Calculated properties

LaMgGa (Pnma, orthorhombic) by r2SCAN -> Mg quadrupolar coupling constant CQ (absolute value) 3.09 MHz, frequency of the uppermost Mg NQR line 0.850 MHz, principal EFG component Vzz at the Ga site 4.76 ×10²¹ V/m², asymmetry parameter of the electric field gradient at Ga 0.48, Ga quadrupolar coupling constant CQ (absolute value) 19.7 MHz, frequency of the uppermost Ga NQR line 10.2 MHz
MgZn3Sb3 (R-3, rhombohedral) by r2SCAN -> Zn quadrupolar coupling constant CQ (absolute value) 4.39 MHz, frequency of the uppermost Zn NQR line 1.23 MHz, principal EFG component Vzz at the Sb site 4.73 ×10²¹ V/m², asymmetry parameter of the electric field gradient at Sb 0.81, Sb quadrupolar coupling constant CQ (absolute value) 62.1 MHz, frequency of the uppermost Sb NQR line 17.0 MHz
Sr2Ir2Ga2B (C2/m, monoclinic) by r2SCAN -> Ga quadrupolar coupling constant CQ (absolute value) 37.0 MHz, frequency of the uppermost Ga NQR line 20.7 MHz, principal EFG component Vzz at the B site -2.44 ×10²¹ V/m², asymmetry parameter of the electric field gradient at B 0.15, B quadrupolar coupling constant CQ (absolute value) 2.40 MHz, frequency of the uppermost B NQR line 1.20 MHz
Yb2MgOsO6 (R-3, rhombohedral) by r2SCAN -> O quadrupolar coupling constant CQ (absolute value) 3.31 MHz, frequency of the uppermost O NQR line 0.962 MHz
TiMnRh2 (P4/mmm, tetragonal) by r2SCAN -> Mn quadrupolar coupling constant CQ (absolute value) 4.50 MHz, frequency of the uppermost Mn NQR line 1.35 MHz, principal EFG component Vzz at the Rh site -3.93 ×10²¹ V/m², asymmetry parameter of the electric field gradient at Rh 0.00
BaZnIn3 (I4mm) by r2SCAN -> Zn quadrupolar coupling constant CQ (absolute value) 3.50 MHz, frequency of the uppermost Zn NQR line 1.05 MHz
Zr2CoNi (P-1, triclinic) by r2SCAN -> Ni quadrupolar coupling constant CQ (absolute value) 12.9 MHz, frequency of the uppermost Ni NQR line 6.82 MHz
Sr2BiNiO6 (P2_1/c, monoclinic) by r2SCAN+U -> Bi quadrupolar coupling constant CQ (absolute value) 224 MHz, frequency of the uppermost Bi NQR line 37.2 MHz, principal EFG component Vzz at the Ni site -0.96 ×10²¹ V/m², asymmetry parameter of the electric field gradient at Ni 0.22, Ni quadrupolar coupling constant CQ (absolute value) 3.78 MHz, frequency of the uppermost Ni NQR line 1.90 MHz
Ta2VS6 (C2/m, monoclinic) by r2SCAN+rVV10 -> V quadrupolar coupling constant CQ (absolute value) 3.37 MHz, frequency of the uppermost V NQR line 0.721 MHz
Sr3InTi2O9 (P-3m1, trigonal) by r2SCAN -> Ti quadrupolar coupling constant CQ (absolute value) 2.79 MHz, frequency of the uppermost Ti NQR line 0.598 MHz
MgNi2O3 (P-3m1, trigonal) by r2SCAN+U -> Ni quadrupolar coupling constant CQ (absolute value) 0.246 MHz, frequency of the uppermost Ni NQR line 0.123 MHz
LiInCl2 (Ima2, orthorhombic) by r2SCAN+rVV10 -> In quadrupolar coupling constant CQ (absolute value) 137 MHz, frequency of the uppermost In NQR line 22.2 MHz
CaZrNi10 (Pmmm) by r2SCAN -> Zr quadrupolar coupling constant CQ (absolute value) 39.0 MHz, frequency of the uppermost Zr NQR line 11.7 MHz
Ca2InCl5 (Cmcm, orthorhombic) by r2SCAN+rVV10 -> In quadrupolar coupling constant CQ (absolute value) 73.4 MHz, frequency of the uppermost In NQR line 12.1 MHz
orthorhombic perovskite GdGaO3 by r2SCAN -> Ga quadrupolar coupling constant CQ (absolute value) 6.22 MHz, frequency of the uppermost Ga NQR line 3.23 MHz
WC-type ZrS by r2SCAN -> S quadrupolar coupling constant CQ (absolute value) 1.62 MHz, frequency of the uppermost S NQR line 0.809 MHz
NaGeNbO5 (P2_1/c, monoclinic) by r2SCAN -> Ge quadrupolar coupling constant CQ (absolute value) 9.68 MHz, frequency of the uppermost Ge NQR line 1.48 MHz, principal EFG component Vzz at the Nb site 4.31 ×10²¹ V/m², asymmetry parameter of the electric field gradient at Nb 0.55, Nb quadrupolar coupling constant CQ (absolute value) 33.3 MHz, frequency of the uppermost Nb NQR line 5.42 MHz
LiSrAlF6 (P2_1/c, monoclinic) by r2SCAN -> Sr quadrupolar coupling constant CQ (absolute value) 43.6 MHz, frequency of the uppermost Sr NQR line 6.68 MHz, principal EFG component Vzz at the Al site -0.59 ×10²¹ V/m², asymmetry parameter of the electric field gradient at Al 0.91, Al quadrupolar coupling constant CQ (absolute value) 2.09 MHz, frequency of the uppermost Al NQR line 0.561 MHz
La2MgPt2 (P4/mbm) by r2SCAN -> Mg quadrupolar coupling constant CQ (absolute value) 3.54 MHz, frequency of the uppermost Mg NQR line 1.06 MHz
Sr2Co(BO3)2 (C2/m, monoclinic) by r2SCAN+U -> Co quadrupolar coupling constant CQ (absolute value) 100 MHz, frequency of the uppermost Co NQR line 20.9 MHz, principal EFG component Vzz at the B site 2.65 ×10²¹ V/m², asymmetry parameter of the electric field gradient at B 0.04, B quadrupolar coupling constant CQ (absolute value) 2.60 MHz, frequency of the uppermost B NQR line 1.30 MHz
ZrTaV2Ge2 (P4mm, tetragonal) by r2SCAN -> Ta quadrupolar coupling constant CQ (absolute value) 1162 MHz, frequency of the uppermost Ta NQR line 249 MHz, principal EFG component Vzz at the V site 1.05 ×10²¹ V/m², asymmetry parameter of the electric field gradient at V 0.14, V quadrupolar coupling constant CQ (absolute value) 1.31 MHz, frequency of the uppermost V NQR line 0.281 MHz
RbHf2Cl9 (P2/c, monoclinic) by r2SCAN+rVV10 -> Hf quadrupolar coupling constant CQ (absolute value) 328 MHz, frequency of the uppermost Hf NQR line 66.7 MHz
BaSrAl2Ge2 (P-3m1) by r2SCAN -> Sr quadrupolar coupling constant CQ (absolute value) 4.88 MHz, frequency of the uppermost Sr NQR line 0.814 MHz, principal EFG component Vzz at the Al site 0.10 ×10²¹ V/m², asymmetry parameter of the electric field gradient at Al 0.00, Al quadrupolar coupling constant CQ (absolute value) 0.347 MHz, frequency of the uppermost Al NQR line 0.104 MHz
Ti2Pd2InGa (P-6m2) by r2SCAN -> In quadrupolar coupling constant CQ (absolute value) 270 MHz, frequency of the uppermost In NQR line 44.9 MHz, principal EFG component Vzz at the Ga site 7.87 ×10²¹ V/m², asymmetry parameter of the electric field gradient at Ga 0.04, Ga quadrupolar coupling constant CQ (absolute value) 32.5 MHz, frequency of the uppermost Ga NQR line 16.3 MHz
Sr2Rh4PdSb3 (P-4m2) by r2SCAN -> Pd quadrupolar coupling constant CQ (absolute value) 4.07 MHz, frequency of the uppermost Pd NQR line 1.22 MHz
K3CaMg2F9 (P-3m1, trigonal) by r2SCAN -> Mg quadrupolar coupling constant CQ (absolute value) 0.479 MHz, frequency of the uppermost Mg NQR line 0.144 MHz
ZrTaGa (Ima2, orthorhombic) by r2SCAN -> Ta quadrupolar coupling constant CQ (absolute value) 906 MHz, frequency of the uppermost Ta NQR line 182 MHz, principal EFG component Vzz at the Ga site 6.59 ×10²¹ V/m², asymmetry parameter of the electric field gradient at Ga 0.06, Ga quadrupolar coupling constant CQ (absolute value) 27.2 MHz, frequency of the uppermost Ga NQR line 13.6 MHz
Sc4Ir3Pd (P4/mmm, tetragonal) by r2SCAN -> Pd quadrupolar coupling constant CQ (absolute value) 27.1 MHz, frequency of the uppermost Pd NQR line 8.13 MHz
Ba7Ca2Mn3Cr2O20 (C2/m, monoclinic) by r2SCAN+U -> Cr quadrupolar coupling constant CQ (absolute value) 34.6 MHz, frequency of the uppermost Cr NQR line 17.3 MHz
ScZrGa (P6_3/mmc, hexagonal) by r2SCAN -> Zr quadrupolar coupling constant CQ (absolute value) 11.4 MHz, frequency of the uppermost Zr NQR line 3.41 MHz, principal EFG component Vzz at the Ga site 2.71 ×10²¹ V/m², asymmetry parameter of the electric field gradient at Ga 0.33, Ga quadrupolar coupling constant CQ (absolute value) 11.2 MHz, frequency of the uppermost Ga NQR line 5.70 MHz
HfZrMnRh (P4mm, tetragonal) by r2SCAN -> Zr quadrupolar coupling constant CQ (absolute value) 1.87 MHz, frequency of the uppermost Zr NQR line 0.560 MHz, principal EFG component Vzz at the Mn site 2.21 ×10²¹ V/m², asymmetry parameter of the electric field gradient at Mn 0.00, Mn quadrupolar coupling constant CQ (absolute value) 17.6 MHz, frequency of the uppermost Mn NQR line 5.29 MHz
BiZnF6 (R-3, rhombohedral) by r2SCAN -> Zn quadrupolar coupling constant CQ (absolute value) 1.76 MHz, frequency of the uppermost Zn NQR line 0.527 MHz, principal EFG component Vzz at the F site 15.2 ×10²¹ V/m², asymmetry parameter of the electric field gradient at F 0.14